- CdHg3Mg4S2Se6 (#8): HSE length of lattice vector a 28.50 Å, b-axis length 4.253 Å, c 7.363 Å, ρ_calc 5.198 g/cm³, average nearest-neighbor distance 2.564 Å, lattice angle β of the conventional cell 105.0 degrees